Simulation summary

| Crystal | Symmetry | Theory | Real part of the refractive index at 589 nm with the electric field perpendicular to c | Refractive index nc at 589 nm |
|---|---|---|---|---|
| KCdClF₂ | P4/mmm, tetragonal | r2SCAN shifted to the HSE06 gap | 1.57 | 1.64 |